{"formula": "MgPt9Ga2", "sg": "P4/mmm", "xc": "r²SCAN", "states at the Fermi level per eV per atom of its element (Pt 5d)": 0.81, "states at the Fermi level per eV per atom of its element (Ga 4s)": 0.11, "states at the Fermi level per eV per atom of its element (Ga 4p)": 0.11}
{"formula": "Ti2NbSi", "sg": "P4/mmm", "xc": "r²SCAN", "states at the Fermi level [per eV per atom]": 0.65}